Computed values

With rev-vdW-DF2, we obtain for Al4InGaSe6 in Cm a cell volume of 619.1 Å³, a number of atoms in the cell of 24 and a volume per atom of 25.80 Å³. With HSE06+D3(BJ), we obtain for HfZr2S2Te3Se in Cm a unit cell volume (Z = 2) of 463.1 Å³ and a volume per atom of 25.73 Å³.